Computed values

- FrNiCoF6 (Imma), at 300 K: r2SCAN+U lattice thermal conductivity along the a axis within a single 100 nm grain 1.4 W/(m K), single-grain lattice thermal conductivity κl (b axis, 100 nm grain) 1.5 W/(m K), c-axis κph within one 100 nm crystallite 1.4 W/(m K)
- Zr2CuRh (Cmmm), 2 + 2 superlattice: r²SCAN (remark: doubtful: it includes the strain energy of another functional's geometry) formation enthalpy -0.47 eV per atom
- Ag3SbSe2S2 (C2): r2SCAN with spin–orbit coupling magnitude of the valence-band spin splitting 16 meV, coefficient α of the SOC-induced valence-band spin splitting 0.72 eV Å, spin splitting of the conduction band 14 meV, spin-splitting strength α in the conduction band 0.66 eV Å
- AlMg14La (Amm2): r²SCAN absorption cross section per unit volume of a small sphere in water from 400 to 700 nm 8.6 μm²/μm³, absorption cross section per unit volume of a small sphere in water from 700 to 1350 nm 2.0 μm²/μm³
- AlMg3Ba4 (P4/mmm): r²SCAN absorption cross section per unit volume of a small sphere in water from 400 to 700 nm 29 μm²/μm³, absorption cross section per unit volume of a small sphere in water from 700 to 1350 nm 9.7 μm²/μm³
- CaSrS2 (R-3m): GGA-PBEsol wavenumber of the lowest-lying optical phonon at the Brillouin zone centre (negative if imaginary) 130.9 cm^-1, mean electronic dielectric constant ε∞ 5.051, isotropically averaged refractive index n(λ → ∞) 2.248, optical anisotropy Δn (ne − no) 0.004
- jacobsite (manganous ferrite): r2SCAN+U crystallographic density Dx 4.93 g/cc, decomposition energy (negative if stable) -39 meV per atom; vs experimental value: density 4760 kg/m³ (jacobsite)
- YGG garnet: PBE0 formation enthalpy -2.69 eV per atom
- AgPdHfSi2 (I-4m2): r2SCAN-L computed band-gap energy 0.00 eV
- TiCoCuAl (Pmmm): HSE06 (remark: doubtful: it includes the strain energy of another functional's geometry) formation enthalpy -0.19 eV per atom
- Zn2IrSr2 (C2/m): r²SCAN CIELAB lightness 75, a* (CIELAB colour) 0.00, b* value 0.00, CIELAB chroma 0.00
- CuPd9W2 (P4/mmm): r²SCAN net magnetic moment μ 0.00 μ_B/atom
- In2Ba3F12 (P4/mbm): r²SCAN E_hull 0.0 meV per atom, E_coh 4.87 eV per atom, crystallographic density Dx 5.61 g/cc
- VZnO3 (Pnma), absolute temperature 300 K: r2SCAN+U lattice thermal conductivity along the a axis within a single 100 nm grain 4.5 W/(m K), single-grain lattice thermal conductivity κl (b axis, 100 nm grain) 4.0 W/(m K), c-axis κph within one 100 nm crystallite 3.7 W/(m K)
- Cd2SnO3 (P-3m1): WC mean density of states in a window of roughly ±0.2 eV centred on EF 0.136 states/eV per atom
- Ga2Mg (Fd-3m): PET-OMAD-S (machine-learned potential) wavenumber of the lowest-lying optical phonon at the Brillouin zone centre (negative if imaginary) 48.27 cm^-1
- PuLa3K4Te8 (R-3m): r2SCAN+rVV10 hole effective mass mh* in the (001) plane 2.6 mₑ, effective hole mass along the crystallographic c axis 13 mₑ
- CuIn2AsSe2 (I-4m2): HSE06 volume 26.0 Å^3/atom
- LiRb2SbCl6 (Fm-3m): AFQMC on cohesion (against r2SCAN) AFQMC correction to the cohesive energy 0.08 eV per atom
- WPd2CuTe4 (100) (P-42m): r2SCAN+rVV10 vacuum work function 4.57 eV
- RuRhSr2O6 (R-3): r²SCAN NV (300 K) 4e+19 per cm³, spacing between the uppermost valence band and the next one of like spin 0.19 eV, energy separation between the spin-up and spin-down valence-band maxima 0.09 eV
- dithallium carbonate (Tl2CO3) (C2/m): r2SCAN+rVV10 shifted to the HSE06 gap refractive index extrapolated to infinite wavelength 2.14, ε_inf 4.57, index of refraction at 589 nm 2.23, optical birefringence (λ → ∞) 0.200, birefringence Δn at 589 nm 0.236, Vd 16
- CaLaAsS (R3m): r2SCAN+rVV10 unsigned quadrupole coupling constant (QCC) of La 10.5 MHz, highest pure quadrupole resonance frequency of lanthanum 2.24 MHz, principal EFG component Vzz at the As site 2.47 ×10²¹ V/m², asymmetry parameter of the electric field gradient at As 0.00, unsigned quadrupole coupling constant (QCC) of As 18.5 MHz, highest pure quadrupole resonance frequency of arsenic 9.27 MHz
- SnRhSbO6 (P4_2nm), absolute temperature 300 K: r²SCAN cutoff frequency for 50% of the phonon heat transport in 100 nm grains 124 cm^-1, cutoff frequency for 90% of the phonon heat transport in 100 nm grains 255 cm^-1
- strontium pentafluoroaluminate (SrAlF5) (C2/c): r²SCAN electron band mass 0.57 mₑ
- La5O2NS4 (C2/m): r²SCAN principal EFG component Vzz at the N site 0.94 ×10²¹ V/m², asymmetry parameter of the electric field gradient at N 0.97, unsigned quadrupole coupling constant (QCC) of N 0.463 MHz, highest pure quadrupole resonance frequency of nitrogen 0.460 MHz
- barium plutonate (BaPuO3) (Pnma): r²SCAN crystallographic density Dx 8.47 g/cc, decomposition energy (negative if stable) -25 meV per atom, E_coh 6.10 eV per atom; vs experimental value: BaPuO3 (perovskite type): density 8.385 g/cm³ (X-ray cell volume)
- Y3SbSe2 (P-3m1): r2SCAN+rVV10 CIELAB lightness 57, a* (CIELAB colour) -1, b* value 0.00, CIELAB chroma 1
- KC6O3NH2Cl2 (P-1), holes: r2SCAN with spin–orbit coupling maximum PF/τ at 300 K 7.5 ×10¹⁰ W/(m K² s), maximum PF/τ at 600 K 12 ×10¹⁰ W/(m K² s), maximum PF/τ at 900 K 13 ×10¹⁰ W/(m K² s)
- MgBeSe2 (I-42d): r²SCAN Be–Se nearest-neighbor distance 2.26 Å, Mg–Se nearest-neighbor distance 2.57 Å
- Ta9O25P (I-4): r2SCAN+rVV10 G 89 GPa, Young modulus 232 GPa
- Ca4Sb2S (I-42d): r2SCAN and r2SCAN+rVV10 (remark: signs depend on the cell's orientation) r63^el 0.21 pm/V, r41^el 0.20 pm/V